Calculated properties

Formula, Symmetry, Functional, Result
CaMn(SeO₄)₂, #148, r²SCAN+U, electron density-of-states effective mass 0.30 m₀; effective density of states in the conduction band at 300 K 4.1e+18 per cm³; energy distance to the next-lowest conduction band with the same spin orientation 1.52 eV; separation between the spin-up and spin-down conduction band minima 0.24 eV; hole effective mass mh* 5.8 m₀; mdh* 6.9 m₀
NaGaGe, #194, r²SCAN, electron density-of-states effective mass 2.0 m₀; effective density of states in the conduction band at 300 K 6.9e+19 per cm³; energy of the next conduction band above the lowest one 0.66 eV; hole effective mass mh* 0.34 m₀; mdh* 1.3 m₀; 300 K effective density of valence-band states NV 3.6e+19 per cm³
Ba₆Bi₂SbN, #14, r²SCAN+rVV10, electron density-of-states effective mass 0.21 m₀; effective density of states in the conduction band at 300 K 2.5e+18 per cm³; energy of the next conduction band above the lowest one 0.29 eV; hole effective mass mh* 1.4 m₀; mdh* 3.1 m₀; 300 K effective density of valence-band states NV 1.4e+20 per cm³
BaGeS₃, #14, r²SCAN+rVV10, electron density-of-states effective mass 3.2 m₀; effective density of states in the conduction band at 300 K 1.4e+20 per cm³; energy of the next conduction band above the lowest one 0.04 eV; hole effective mass mh* 1.5 m₀; mdh* 3.4 m₀; 300 K effective density of valence-band states NV 1.6e+20 per cm³
LiMgPaS₄, #74, r²SCAN, electron density-of-states effective mass 7.9 m₀; effective density of states in the conduction band at 300 K 5.5e+20 per cm³; energy of the next conduction band above the lowest one 0.04 eV; hole effective mass mh* 1.7 m₀; mdh* 5.2 m₀; 300 K effective density of valence-band states NV 3e+20 per cm³
Rb3NdHo2Te6, C2/m, r²SCAN+rVV10, electron density-of-states effective mass 1.3 m₀; effective density of states in the conduction band at 300 K 3.9e+19 per cm³; energy of the next conduction band above the lowest one 0.21 eV; hole effective mass mh* 0.53 m₀; mdh* 1.0 m₀; 300 K effective density of valence-band states NV 2.6e+19 per cm³
FrLiZnS₂, #119, r²SCAN, electron density-of-states effective mass 0.24 m₀; effective density of states in the conduction band at 300 K 3e+18 per cm³; energy of the next conduction band above the lowest one 1.19 eV; hole effective mass mh* 2.0 m₀; mdh* 4.2 m₀; 300 K effective density of valence-band states NV 2.1e+20 per cm³
TcAlSi, #129, r²SCAN, electron density-of-states effective mass 1.7 m₀; effective density of states in the conduction band at 300 K 5.5e+19 per cm³; energy of the next conduction band above the lowest one 1.64 eV; hole effective mass mh* 0.57 m₀; mdh* 1.4 m₀; 300 K effective density of valence-band states NV 4.2e+19 per cm³
CsCaI₂Cl, #123, r²SCAN+rVV10, electron density-of-states effective mass 0.72 m₀; effective density of states in the conduction band at 300 K 1.5e+19 per cm³; energy of the next conduction band above the lowest one 0.36 eV; hole effective mass mh* 1.2 m₀; mdh* 1.9 m₀; 300 K effective density of valence-band states NV 6.5e+19 per cm³
Li₂RaSiS₄, #121, r²SCAN, electron density-of-states effective mass 0.46 m₀; effective density of states in the conduction band at 300 K 7.8e+18 per cm³; energy of the next conduction band above the lowest one 1.44 eV; hole effective mass mh* 1.2 m₀; mdh* 1.2 m₀; 300 K effective density of valence-band states NV 3.2e+19 per cm³
CaTiF6, Fm-3m, r²SCAN, electron density-of-states effective mass 24 m₀; effective density of states in the conduction band at 300 K 3e+21 per cm³; energy of the next conduction band above the lowest one 0.00 eV; hole effective mass mh* 5.9 m₀; mdh* 22 m₀; 300 K effective density of valence-band states NV 2.6e+21 per cm³
Cs₂OsBr₆, #225, r²SCAN+rVV10, electron density-of-states effective mass 4.2 m₀; effective density of states in the conduction band at 300 K 2.2e+20 per cm³; energy distance to the next-lowest conduction band with the same spin orientation 0.00 eV; separation between the spin-up and spin-down conduction band minima 1.20 eV; hole effective mass mh* 5.5 m₀; mdh* 8.6 m₀
K₃TeF₇, #8, r²SCAN, electron density-of-states effective mass 2.9 m₀; effective density of states in the conduction band at 300 K 1.2e+20 per cm³; energy of the next conduction band above the lowest one 0.46 eV; hole effective mass mh* 8.0 m₀; mdh* 8.0 m₀; 300 K effective density of valence-band states NV 5.7e+20 per cm³
KPuMo₂O₈, #164, r²SCAN, electron density-of-states effective mass 7.6 m₀; effective density of states in the conduction band at 300 K 5.3e+20 per cm³; energy distance to the next-lowest conduction band with the same spin orientation 0.00 eV; separation between the spin-up and spin-down conduction band minima 0.41 eV; mdh* 27 m₀; 300 K effective density of valence-band states NV 3.5e+21 per cm³
Bi6GeSe10, R-3m, r²SCAN+rVV10, electron density-of-states effective mass 0.22 m₀; effective density of states in the conduction band at 300 K 2.5e+18 per cm³; energy of the next conduction band above the lowest one 0.01 eV; hole effective mass mh* 0.38 m₀; mdh* 0.35 m₀; 300 K effective density of valence-band states NV 5.1e+18 per cm³
2H-TaS₂, -, r²SCAN+rVV10, electron density-of-states effective mass 6.7 m₀; effective density of states in the conduction band at 300 K 4.4e+20 per cm³; energy distance to the next-lowest conduction band with the same spin orientation 0.00 eV; hole effective mass mh* 1.5 m₀; mdh* 3.6 m₀; 300 K effective density of valence-band states NV 1.7e+20 per cm³
CeBS₃, #33, r²SCAN, electron density-of-states effective mass 24 m₀; effective density of states in the conduction band at 300 K 2.9e+21 per cm³; energy distance to the next-lowest conduction band with the same spin orientation 0.00 eV; separation between the spin-up and spin-down conduction band minima 0.62 eV; mdh* 30 m₀; 300 K effective density of valence-band states NV 4.1e+21 per cm³
La₃FeWO₆S₃, #176, r²SCAN, electron density-of-states effective mass 12 m₀; effective density of states in the conduction band at 300 K 1e+21 per cm³; energy distance to the next-lowest conduction band with the same spin orientation 0.00 eV; hole effective mass mh* 3.3 m₀; mdh* 8.5 m₀; 300 K effective density of valence-band states NV 6.2e+20 per cm³
Cs₂ZnNiF₆, #166, r²SCAN+U, electron density-of-states effective mass 9.7 m₀; effective density of states in the conduction band at 300 K 7.6e+20 per cm³; energy distance to the next-lowest conduction band with the same spin orientation 0.04 eV; hole effective mass mh* 6.2 m₀; mdh* 6.2 m₀; 300 K effective density of valence-band states NV 3.9e+20 per cm³
Hg₂CdF₆, #136, r²SCAN, electron density-of-states effective mass 0.40 m₀; effective density of states in the conduction band at 300 K 6.4e+18 per cm³; energy of the next conduction band above the lowest one 1.51 eV; hole effective mass mh* 2.4 m₀; mdh* 2.3 m₀; 300 K effective density of valence-band states NV 8.9e+19 per cm³
Sr₂Ta₂O₇, #227, r²SCAN, electron density-of-states effective mass 1.3 m₀; effective density of states in the conduction band at 300 K 3.8e+19 per cm³; energy of the next conduction band above the lowest one 0.00 eV; hole effective mass mh* 2.0 m₀; mdh* 3.9 m₀; 300 K effective density of valence-band states NV 2e+20 per cm³
C₃₂H₃₂Br₂N₄Pd, #2, r²SCAN+rVV10, electron density-of-states effective mass 12 m₀; effective density of states in the conduction band at 300 K 1e+21 per cm³; energy of the next conduction band above the lowest one 0.50 eV; hole effective mass mh* 40 m₀; mdh* 10 m₀; 300 K effective density of valence-band states NV 8.1e+20 per cm³
K₂LiAlBi₂, #72, r²SCAN+rVV10, electron density-of-states effective mass 0.89 m₀; effective density of states in the conduction band at 300 K 2.1e+19 per cm³; energy of the next conduction band above the lowest one 0.19 eV; hole effective mass mh* 0.72 m₀; mdh* 1.9 m₀; 300 K effective density of valence-band states NV 6.6e+19 per cm³
MgIn2VF6, Fm-3m, r²SCAN+U, electron density-of-states effective mass 0.64 m₀; effective density of states in the conduction band at 300 K 1.3e+19 per cm³; energy distance to the next-lowest conduction band with the same spin orientation 1.27 eV; separation between the spin-up and spin-down conduction band minima 0.11 eV; hole effective mass mh* 36 m₀; mdh* 32 m₀
AlSiSe, R-3m, r²SCAN+rVV10, electron density-of-states effective mass 1.6 m₀; effective density of states in the conduction band at 300 K 5.3e+19 per cm³; energy of the next conduction band above the lowest one 0.33 eV; hole effective mass mh* 0.47 m₀; mdh* 1.0 m₀; 300 K effective density of valence-band states NV 2.5e+19 per cm³
MgVP2O7, P21/c, r²SCAN+U, electron density-of-states effective mass 0.51 m₀; effective density of states in the conduction band at 300 K 9.2e+18 per cm³; energy distance to the next-lowest conduction band with the same spin orientation 0.48 eV; mdh* 31 m₀; 300 K effective density of valence-band states NV 4.4e+21 per cm³; energy offset ΔE to the next same-spin valence band 0.00 eV
Rb₂SnO₂S, #63, r²SCAN, electron density-of-states effective mass 0.39 m₀; effective density of states in the conduction band at 300 K 6.2e+18 per cm³; energy of the next conduction band above the lowest one 2.28 eV; hole effective mass mh* 2.5 m₀; mdh* 3.6 m₀; 300 K effective density of valence-band states NV 1.7e+20 per cm³
Fr₂U₃S₈, #12, r²SCAN+rVV10, electron density-of-states effective mass 5.7 m₀; effective density of states in the conduction band at 300 K 3.4e+20 per cm³; energy distance to the next-lowest conduction band with the same spin orientation 0.08 eV; hole effective mass mh* 4.0 m₀; mdh* 6.5 m₀; 300 K effective density of valence-band states NV 4.1e+20 per cm³
Cs2CeAc2S6, C2/m, r²SCAN+rVV10, electron density-of-states effective mass 33 m₀; effective density of states in the conduction band at 300 K 4.7e+21 per cm³; energy of the next conduction band above the lowest one 0.14 eV; hole effective mass mh* 2.3 m₀; mdh* 3.6 m₀; 300 K effective density of valence-band states NV 1.7e+20 per cm³
K₂LiUSe₄, #10, r²SCAN+rVV10, electron density-of-states effective mass 7.8 m₀; effective density of states in the conduction band at 300 K 5.5e+20 per cm³; energy distance to the next-lowest conduction band with the same spin orientation 0.00 eV; hole effective mass mh* 3.6 m₀; mdh* 5.8 m₀; 300 K effective density of valence-band states NV 3.5e+20 per cm³
Cd₃In₂Se₃S₃, #146, r²SCAN+rVV10, electron density-of-states effective mass 0.19 m₀; effective density of states in the conduction band at 300 K 2.1e+18 per cm³; energy of the next conduction band above the lowest one 1.44 eV; hole effective mass mh* 1.3 m₀; mdh* 2.1 m₀; 300 K effective density of valence-band states NV 7.6e+19 per cm³
Zn3Fe9(PO4)8, P-1, r²SCAN+U, electron density-of-states effective mass 0.52 m₀; effective density of states in the conduction band at 300 K 9.4e+18 per cm³; energy distance to the next-lowest conduction band with the same spin orientation 0.10 eV; separation between the spin-up and spin-down conduction band minima 0.02 eV; mdh* 25 m₀; 300 K effective density of valence-band states NV 3.2e+21 per cm³